At the r2SCAN level, InYZn [Imm2] shows a unscreened plasma energy of free electrons of 3.23 eV, a least unscreened plasma energy over polarisations of 2.49 eV, a lowest plasmon of 12.71 eV, a sunlight absorbed by an opaque piece of 46 %, a daylight through a 10 nm film of 28 % and a width of hyperbolic range of 0.00 eV.

According to r2SCAN, HfZrAs2 [P63mc] has a unscreened plasma energy of free electrons of 3.02 eV, a least unscreened plasma energy over polarisations of 2.33 eV, a lowest plasmon of 18.91 eV, a plasmonic quality −ε1/ε2 at 633 nm of 0.16, a sunlight absorbed by an opaque piece of 46 % and a daylight through a 10 nm film of 33 %.

At the r2SCAN level, CaSiZn [P63/mmc] shows a unscreened plasma energy of free electrons of 2.83 eV, a least unscreened plasma energy over polarisations of 2.24 eV, a lowest plasmon of 13.35 eV, a sunlight absorbed by an opaque piece of 57 %, a daylight through a 10 nm film of 22 % and a width of hyperbolic range of 0.00 eV.

According to r2SCAN, Cr2MnRu [Pmmm] has a unscreened plasma energy of free electrons of 3.78 eV, a least unscreened plasma energy over polarisations of 3.59 eV, a lowest plasmon of 9.78 eV, a sunlight absorbed by an opaque piece of 44 %, a daylight through a 10 nm film of 19 % and a width of hyperbolic range of 0.00 eV.

At the r2SCAN level, Ga2ScZn2Zr [P-3m1] shows a unscreened plasma energy of free electrons of 3.47 eV, a least unscreened plasma energy over polarisations of 2.93 eV, a lowest plasmon of 14.63 eV, a sunlight absorbed by an opaque piece of 47 %, a daylight through a 10 nm film of 27 % and a width of hyperbolic range of 0.00 eV.

According to r2SCAN, C2IrY [Amm2] has a unscreened plasma energy of free electrons of 2.93 eV, a least unscreened plasma energy over polarisations of 2.31 eV, a lowest plasmon of 16.68 eV, a sunlight absorbed by an opaque piece of 57 %, a daylight through a 10 nm film of 36 % and a width of hyperbolic range of 0.39 eV.

At the r2SCAN level, CaAgSn [P-6m2] shows a unscreened plasma energy of free electrons of 4.73 eV, a least unscreened plasma energy over polarisations of 3.14 eV, a lowest plasmon of 1.96 eV, an interband onset of 1.15 eV, a width of clear window above plasmon of 0.00 eV and a sunlight absorbed by an opaque piece of 45 %.

At the r2SCAN level, Pd2Ag5Au4 [P2/m] shows a unscreened plasma energy of free electrons of 6.01 eV, a least unscreened plasma energy over polarisations of 4.50 eV, a plasmonic quality −ε1/ε2 at 633 nm of 0.64, a sunlight absorbed by an opaque piece of 31 %, a daylight through a 10 nm film of 30 % and a width of hyperbolic range of 0.00 eV.

According to r2SCAN+rVV10, Te5Y [Cmcm] has a unscreened plasma energy of free electrons of 3.49 eV, a least unscreened plasma energy over polarisations of 0.28 eV, a lowest plasmon of 16.22 eV, a plasmonic quality −ε1/ε2 at 633 nm of 0.44 and a sunlight absorbed by an opaque piece of 51 %.

According to r2SCAN, Co2In2La7 [Cmmm] has a unscreened plasma energy of free electrons of 2.36 eV, a least unscreened plasma energy over polarisations of 2.09 eV, a lowest plasmon of 10.80 eV, a plasmonic quality −ε1/ε2 at 633 nm of 0.04, a sunlight absorbed by an opaque piece of 44 % and a daylight through a 10 nm film of 24 %.

At the r2SCAN level, Ca8In [I4/mmm] shows a unscreened plasma energy of free electrons of 2.98 eV, a least unscreened plasma energy over polarisations of 2.89 eV, a lowest plasmon of 9.16 eV, a plasmonic quality −ε1/ε2 at 633 nm of 1.4, a sunlight absorbed by an opaque piece of 32 % and a daylight through a 10 nm film of 55 %.

According to r2SCAN, BiGa5Mg6 [Cmmm] has a unscreened plasma energy of free electrons of 8.26 eV, a least unscreened plasma energy over polarisations of 7.27 eV, a lowest plasmon of 13.05 eV, a plasmonic quality −ε1/ε2 at 633 nm of 0.81, a sunlight absorbed by an opaque piece of 19 % and a daylight through a 10 nm film of 18 %.